compound, symmetry, functional, result
ordered Al0.5Ga0.5N, P4/mmm, DFT-PBEsol, unit-cell volume 35.54 Å³; number of atoms in the cell 4; volume per atom 8.884 Å³
Mo3N2, Immm, DFT (r2SCAN), unit cell volume (10 atoms) 111.1 Å³
SrAs, P-62m, r2SCAN+rVV10, conventional cell volume (12 atoms) 366.4 Å³
CdO6Pb2Te, P21/c, r2SCAN+rVV10, conventional cell volume 278.4 Å³; number of atoms in the cell 20
PdSSn, Pca21, DFT (r2SCAN), conventional cell volume (12 atoms) 235.2 Å³
AlNi2, P2/m, DFT (r2SCAN), unit cell volume (Z = 4) 134.3 Å³
Cs2ThI2Br4, I4/mmm, r2SCAN+rVV10, conventional cell volume (Z = 2) 745.7 Å³
CePt, Cmcm, AM05, unit cell volume 179.8 Å³; number of formula units Z 4
LaAl3Te6, P21/c, r2SCAN+rVV10, unit cell volume (40 atoms) 1326 Å³
GaAl3Sb4, Amm2, DFT-PBEsol, cell volume 464.4 Å³; number of atoms in the cell 16
Cl10CoY6, P-1, r2SCAN+rVV10, unit cell volume 453.4 Å³; number of formula units Z 1; volume per atom 26.67 Å³
ScCu2AlO4, P-3m1, DFT-PBEsol, unit cell volume 90.21 Å³; number of formula units Z 1